We ran r²SCAN+U on ScIn2VO6 [R3] (at 600 K) and found that its a-axis lattice thermal conductivity is 3.3 W/m-K, its κ<sub>ph</sub> ∥ b is 3.3 W/m-K and its lattice thermal conductivity along the c axis is 3.3 W/m-K.
We ran r²SCAN+rVV10 on SrTe<sub>2</sub> [I4/mcm] (at T = 300 K) and found that its phonon thermal conductivity (κ<sub>ph</sub>) is 2.0 W/m-K, its monoisotopic lattice thermal conductivity is 2.0 W/m-K, its lattice thermal conductivity κ<sub>L</sub> for 100 nm grains is 1.5 W/m-K, its thermal diffusivity α (lattice only) is 1.7 mm²/s, its C<sub>V</sub> is 1.18 MJ/(m³ K) and its anharmonic phonon line width in % of frequency (heat-capacity-weighted average) is 2.3.
We ran r²SCAN on 4H-AlN (at T = 600 K) and found that its phonon thermal conductivity (κ<sub>ph</sub>) is 95 W/m-K, its monoisotopic lattice thermal conductivity is 95 W/m-K, its lattice thermal conductivity κ<sub>L</sub> for 100 nm grains is 54 W/m-K, its thermal diffusivity α (lattice only) is 28 mm²/s, its C<sub>V</sub> is 3.43 MJ/(m³ K) and its anharmonic phonon line width in % of frequency (heat-capacity-weighted average) is 0.49.
When Ta2Co2AlSb [I-42d] (at 600 K) is calculated with r²SCAN, the a-axis lattice thermal conductivity is 8.6 W/m-K, the κ<sub>ph</sub> ∥ b is 8.6 W/m-K and the lattice thermal conductivity along the c axis is 7.5 W/m-K.
We ran r²SCAN on WAl<sub>4</sub> [Cm] (at T = 600 K) (remark: metallic, and in good metals electrons carry most of the heat; the lattice part leaves out scattering by electrons, so may be too high) and found that its a-axis lattice thermal conductivity is 3.1 W/m-K, its κ<sub>ph</sub> ∥ b is 1.6 W/m-K and its lattice thermal conductivity along the c axis is 2.5 W/m-K.
When SrCa<sub>2</sub>WN<sub>4</sub> [Pbca] (at T = 600 K) is calculated with r²SCAN, the phonon thermal conductivity (κ<sub>ph</sub>) is 1.3 W/m-K, the monoisotopic lattice thermal conductivity is 1.3 W/m-K, the lattice thermal conductivity κ<sub>L</sub> for 100 nm grains is 1.2 W/m-K, the thermal diffusivity α (lattice only) is 0.57 mm²/s, the C<sub>V</sub> is 2.31 MJ/(m³ K) and the anharmonic phonon line width in % of frequency (heat-capacity-weighted average) is 5.7.
We ran r²SCAN+U on double perovskite RuNiY2O6 (300 K) and found that its phonon thermal conductivity (κ<sub>ph</sub>) is 6.5 W/m-K, its monoisotopic lattice thermal conductivity is 6.5 W/m-K, its lattice thermal conductivity κ<sub>L</sub> for 100 nm grains is 4.3 W/m-K, its thermal diffusivity α (lattice only) is 2.3 mm²/s, its C<sub>V</sub> is 2.89 MJ/(m³ K) and its anharmonic phonon line width in % of frequency (heat-capacity-weighted average) is 1.9.
When CsYSe<sub>4</sub> [P4/nbm] (at T = 600 K) is calculated with r²SCAN+rVV10, the phonon thermal conductivity (κ<sub>ph</sub>) is 0.86 W/m-K, the monoisotopic lattice thermal conductivity is 0.87 W/m-K, the lattice thermal conductivity κ<sub>L</sub> for 100 nm grains is 0.72 W/m-K, the thermal diffusivity α (lattice only) is 0.61 mm²/s, the C<sub>V</sub> is 1.41 MJ/(m³ K) and the anharmonic phonon line width in % of frequency (heat-capacity-weighted average) is 5.8.